Simulation summary

With r2SCAN, we obtain for La₃Pd₂Sn₇ (Cmmm, orthorhombic) a real part ε1 of the complex permittivity for 633 nm light of -2.6 and an imaginary part of the dielectric function at 633 nm of 20. Calculations on B₂Al₂NAsP₂ (C2, monoclinic) with HSE06 yield a mean interatomic distance between phosphorus and its 2 nearest neighbouring atoms of 2.008 Å and a mean interatomic distance between arsenic and its 2 nearest neighbouring atoms of 2.150 Å. With HSE06, we obtain for a nearest-neighbor Si(Ge)–V(O) pair in alpha-quartz germanium dioxide (remark: shallow levels aren't counted) a lowest stable charge state of 0 e. With HSEsol, we obtain for LiGaSi₂Se₆ (Cc, monoclinic) an εs of 8.3.